| formula | space group | system | functional | remark | result |
|---|---|---|---|---|---|
| tetragonal VGeO4 | I-4 | - | HISS | - | Hill-averaged shear modulus G_H 13.98 GPa; modulus of elasticity (Hill average) 34.14 GPa; elastic stiffness constant C11 46.00 GPa; elastic stiffness constant C12 -8.59 GPa; elastic stiffness constant C13 15.49 GPa; elastic stiffness constant C33 63.79 GPa |
| Sn2PbSi5 | Cmm2 | - | GFN1-xTB (tight binding) | - | minimum optical phonon frequency ω_min at the Γ point (imaginary modes negative) 37.20 cm-1 |
| tetragonal Al2AsS4 | P4/nnc | - | r2SCAN shifted to the HSE06 gap | - | n_∞ 2.60; electronic dielectric constant 6.74; refractive index at a wavelength of 589 nm 2.83; long-wavelength refractive-index anisotropy 0.347; double refraction for 589 nm light 0.484; ν_d 7.9 |
| tetragonal terbium(III) phosphate | - | Y substitutional on Tb (Y_{Tb}), Δμ at the growth limit of lowest defect ΔH_f | r2SCAN with HSE06 band edges | further charges may be stable | E_form (E_F at midgap) -0.05 eV |
| AgCo2GaF8 | C2/m | - | HSE | - | calculated direct band gap 3.77 eV |
| CsKPo4 | P4/mmm | - | r2SCAN+rVV10 | - | shortest Po–Po distance 3.31 angstrom; K–Po nearest-neighbor distance 3.68 angstrom; Cs–Po nearest-neighbor distance 3.96 angstrom |
| trigonal InAgNaCl6 | P312 | - | r2SCAN+rVV10 | - | Fermi-level density of states 0.67 per eV per atom |
| tetragonal TiScN2 | P4/mmm | (100) surface, top layer half a layer of ScN, then TiN | r²SCAN | - | half the trace of the surface stress tensor (tensile positive) 1.0 N/m |